[PBEsol] tetragonal Au5Pd (P4/mmm, #123): volume of the unit cell = 99.40 Å³, number of atoms in the cell = 6
[SCAN+rVV10] orthorhombic B3N2P (Imm2, #44): conventional cell volume (Z = 2) = 91.97 Å³
[r²SCAN] tetragonal CrPdPt2 (P4/mmm, #123): cell volume V (Z = 1) = 59.32 Å³
[vdW-DF-cx] 1T-HfTe2 (P-3m1): unit cell volume = 87.34 Å³, number of atoms in the cell = 3
[PET-OMat-S (machine-learned potential)] tetragonal CaPd2P2 (I4/mmm, #139): volume of the conventional unit cell (10 atoms) = 169.8 Å³
[r²SCAN] AlCu3 (Pmmm): unit cell volume (Z = 1) = 48.57 Å³
[LDA] rocksalt strontium monosulfide (Fm-3m, #225): unit-cell volume (8 atoms) = 205.7 Å³
[r²SCAN] monoclinic Sr3PdZn (P2_1/m, #11): conventional cell volume (Z = 2) = 349.1 Å³